Pt₅Pd₂Nb [I4/mmm, No. 139]; r²SCAN; unscreened plasma energy of the conduction electrons 3.66 eV; minimum Drude plasma frequency over polarization directions 2.87 eV; quasi-static Q_LSPR (−ε_1/ε_2) at 633 nm 0.33; α_s (opaque sample) 31 %; light transmittance τ_v of a 10 nm layer 15 %; hyperbolic bandwidth 0.00 eV
BaAlSi [P63/mmc]; r²SCAN; unscreened plasma energy of the conduction electrons 3.34 eV; minimum Drude plasma frequency over polarization directions 2.27 eV; energy of the lowest-lying plasmon 11.21 eV; α_s (opaque sample) 61 %; light transmittance τ_v of a 10 nm layer 38 %; hyperbolic bandwidth 0.19 eV
AlNi₄Ca₂Ge₃ [P4̄m2, No. 115]; r²SCAN; unscreened plasma energy of the conduction electrons 4.67 eV; minimum Drude plasma frequency over polarization directions 3.82 eV; energy of the lowest-lying plasmon 15.65 eV; quasi-static Q_LSPR (−ε_1/ε_2) at 633 nm 0.49; α_s (opaque sample) 35 %; light transmittance τ_v of a 10 nm layer 36 %
Ca2Ni3CuP4 [P-4m2]; r²SCAN; unscreened plasma energy of the conduction electrons 4.08 eV; minimum Drude plasma frequency over polarization directions 2.97 eV; energy of the lowest-lying plasmon 17.87 eV; quasi-static Q_LSPR (−ε_1/ε_2) at 633 nm 0.49; α_s (opaque sample) 43 %; light transmittance τ_v of a 10 nm layer 50 %